First-principles data

| compound | space group | method | result |
|---|---|---|---|
| SrCd2As2 | P63/mmc | r2SCAN+rVV10 | conventional cell volume 257.1 Å³; number of atoms in the cell 10; volume per atom 25.71 Å³ |
| ZnHgGeSe₄ | #82 | r2SCAN+rVV10 | conventional cell volume 362.3 Å³; number of atoms in the cell 14 |